Q: What does HSE06 give for double perovskite strontium nickel molybdate (space group I4/m, tetragonal)?
A: The phonon mean-free-path at a normalised accumulated thermal conductivity of 0.5 at 300 K (Peierls–Boltzmann equation, HSE06) is 2.3 nm and the fraction of the scattering of heat-carrying phonons arising from four-phonon (4ph) processes in an HSE06 Boltzmann transport calculation at 300 K is 19.4 %.